First-principles data

rhombohedral Pb5SnZnSe7 in R3m was studied in SOGGA11, where its unit cell volume (hexagonal axes, 42 atoms) equals 1114 Å³ and its volume per atom equals 26.53 Å³.
tetragonal TiAuIn2 in P4/mmm was studied in GGA-PBEsol, where its unit cell volume (Z = 1) equals 74.63 Å³.
Within MACE-MPA-0 (machine-learned potential), tetragonal lanthanum niobate in I41/a is found to have a unit cell volume (Z = 4) of 348.6 Å³.
monoclinic Rb2CoFeO4 in C2 was studied in r2SCAN+U, where its unit cell volume (32 atoms) equals 527.4 Å³ and its volume per atom equals 16.48 Å³.
Within GGA-PBE, tetragonal zirconium orthosilicate in I-4m2 is found to have a unit cell volume of 140.9 Å³ and a number of formula units Z of 2.
VWSe3Te in P3m1 was studied in HSE06+D3(BJ), where its unit cell volume (Z = 1) equals 119.3 Å³.
MgMnO2 in Pmmn was studied in r2SCAN+U, where its unit cell volume (Z = 2) equals 81.28 Å³.
Within r2SCAN+rVV10, orthorhombic Ba2SrSnO in Imma is found to have a unit cell volume of 610.2 Å³ and a number of formula units Z of 4.
orthorhombic Li2TaNbO6 in Amm2 was studied in r²SCAN, where its unit cell volume equals 279.4 Å³ and its number of formula units Z equals 2.
orthorhombic CaCdS2O8 in Amm2 was studied in GGA-PBEsol, where its unit cell volume equals 297.2 Å³ and its number of formula units Z equals 2.
Within HSEsol, Cu3Se2 in R32 is found to have a unit cell volume (hexagonal axes) of 245.6 Å³, a number of atoms in the cell of 15 and a volume per atom of 16.37 Å³.
Within GGA-PBE, Na2SiO3 in Cmc21 is found to have a unit cell volume (24 atoms) of 319.0 Å³.
Within GGA-PBE, orthorhombic TaVN2 in Imm2 is found to have a unit cell volume of 78.82 Å³ and a number of formula units Z of 2.
Within r²SCAN, LiSbO3 in Pnna is found to have a unit cell volume of 216.6 Å³ and a number of formula units Z of 4.
Within MACE-MPA-0 (machine-learned potential), tetragonal La4Zn2O in I4/mmm is found to have a unit cell volume (Z = 2) of 375.7 Å³.
Within GGA-PBEsol, triclinic ZnIn3AsTe4 in P1 is found to have a unit cell volume (Z = 1) of 285.2 Å³ and a volume per atom of 31.69 Å³.